First-principles data

Q: What does PBEsol give for RhO2 (P42/mnm) (-3% biaxial strain in the (110) plane)?
A: The lattice strain perpendicular to the (110) planes is 1.766 %.